Simulation summary

| compound | space group | functional | remark | result |
|---|---|---|---|---|
| strontium lead niobium oxide SrPbNb$_{2}$O$_{6}$ | No. 123 | SevenNet-l3i5 (machine-learned potential) | - | volume of the conventional unit cell 137.7 Å³; number of formula units Z 1 |
| copper vanadium fluoride CuVF$_{8}$ | No. 65 | r2SCAN+U | - | volume of the conventional unit cell (20 atoms) 240.4 Å³ |
| Ti-Pd-Ag compound Ti$_{2}$PdAg | No. 25 | MACE-MPA-0 (machine-learned potential) | - | volume of the conventional unit cell (4 atoms) 65.24 Å³; volume per atom 16.31 Å³ |
| HfBiCa2O6 | R3 | r2SCAN | - | volume of the conventional unit cell (hexagonal axes) 419.4 Å³; number of formula units Z 3; volume per atom 13.98 Å³ |
| tricobalt nitride | No. 187 | r2SCAN-L | - | volume of the conventional unit cell (Z = 1) 37.79 Å³; volume per atom 9.449 Å³ |
| CdI2-type magnesium chloride | - | PBE+D3(BJ) | - | volume of the conventional unit cell (Z = 1) 66.21 Å³; volume per atom 22.07 Å³ |
| Zr-Sc-Pt-Zn compound ZrSc$_{2}$Pt$_{3}$Zn$_{3}$ | No. 38 | HSE06 | - | volume of the conventional unit cell 313.4 Å³; number of atoms in the cell 18; volume per atom 17.41 Å³ |
| simple cubic tin | - | MACE-MPA-0 (machine-learned potential) | - | volume of the conventional unit cell 29.20 Å³; number of atoms in the cell 1 |
| Ba3Zn3N4 | P-1 | r2SCAN | - | volume of the conventional unit cell (Z = 1) 208.0 Å³ |
| lutetium manganese aluminum arsenide LuMn$_{2}$AlAs | No. 107 | SevenNet-0 (machine-learned potential) | - | volume of the conventional unit cell 162.5 Å³; number of formula units Z 2 |
| Ti2ZnN | Cmcm | r2SCAN | - | volume of the conventional unit cell 201.4 Å³; number of formula units Z 4; volume per atom 12.59 Å³ |
| aluminum vanadium arsenide Al$_{3}$V$_{3}$As$_{8}$ | No. 174 | PBEsol | - | volume of the conventional unit cell 336.2 Å³; number of formula units Z 1; volume per atom 24.02 Å³ |
| francium platinum hydride Fr$_{2}$PtH$_{4}$ | No. 139 | PET-MAD-S 1.6 (machine-learned potential) | - | volume of the conventional unit cell 384.9 Å³; number of atoms in the cell 14 |
| MgZnSi$_{2}$O$_{6}$ | No. 146 | BLYP | - | volume of the conventional unit cell (hexagonal axes, 30 atoms) 286.0 Å³; volume per atom 9.534 Å³ |
| barium silver germanide BaAg$_{2}$Ge$_{2}$ | No. 139 | HSE06 | - | volume of the conventional unit cell (Z = 2) 231.5 Å³; volume per atom 23.15 Å³ |
| K$_{4}$HBr$_{3}$ | No. 221 | PET-OMAD-S (machine-learned potential) | - | volume of the conventional unit cell 267.4 Å³; number of formula units Z 1 |
| LiC$_{2}$N$_{3}$ | No. 63 | LDA | - | volume of the conventional unit cell (24 atoms) 244.8 Å³ |
| MnP-type IrSi | Pnma | LAK | - | volume of the conventional unit cell 114.2 Å³; number of formula units Z 4 |
| Ca-La-Au compound CaLa$_{2}$Au$_{6}$ | No. 191 | r2SCAN | - | volume of the conventional unit cell (9 atoms) 214.7 Å³ |
| CaSiP$_{2}$ | No. 122 | r2SCAN | - | volume of the conventional unit cell 345.9 Å³; number of formula units Z 4 |
| hafnium tin platinum selenide HfSnPtSe$_{6}$ | No. 8 | r2SCAN+D3(BJ) | - | volume of the conventional unit cell 437.5 Å³; number of atoms in the cell 18; volume per atom 24.30 Å³ |
| ordered Ba$_{0.5}$Ca$_{0.5}$F$_{2}$ | No. 166 | r2SCAN | - | volume of the conventional unit cell (hexagonal axes) 301.5 Å³; number of atoms in the cell 18 |
| TiSiC$_{2}$ | No. 115 | SCAN | - | volume of the conventional unit cell (Z = 1) 46.87 Å³; volume per atom 11.72 Å³ |
| Cs$_{2}$SnSiO$_{4}$ | No. 164 | MACE-MPA-0 (machine-learned potential) | - | volume of the conventional unit cell (8 atoms) 135.0 Å³ |
| Hf-Fe-Bi compound Hf$_{4}$FeBi$_{2}$ | No. 140 | r2SCAN | - | volume of the conventional unit cell (28 atoms) 632.2 Å³ |
| TaPtGa | P63/mmc | HSE06 | - | volume of the conventional unit cell 94.30 Å³; number of formula units Z 2 |
| platinum telluride PtTe | No. 194 | PBE | - | volume of the conventional unit cell (4 atoms) 89.82 Å³; volume per atom 22.45 Å³ |
| cesium zinc fluoride Cs$_{2}$ZnF$_{5}$ | No. 123 | SevenNet-l3i5 (machine-learned potential) | - | volume of the conventional unit cell (Z = 1) 182.1 Å³ |
| SnSi4C3Ge2 | R3m | WC | - | volume of the conventional unit cell (hexagonal axes, Z = 3) 466.2 Å³ |
| lead mercury sulfide PbHgS$_{2}$ | No. 38 | rev-vdW-DF2 | - | volume of the conventional unit cell 197.3 Å³; number of formula units Z 2; volume per atom 24.66 Å³ |
| Au$_{2}$GeSb | No. 166 | PET-OMAD-S (machine-learned potential) | doubtful: it relaxed to a cell whose proportions differ from the given one's by over 8% | volume of the conventional unit cell (hexagonal axes) 246.7 Å³; number of formula units Z 3; volume per atom 20.56 Å³ |
| niobium arsenide Nb$_{3}$As$_{4}$ | No. 194 | r2SCAN+rVV10 | - | volume of the conventional unit cell 258.7 Å³; number of formula units Z 2 |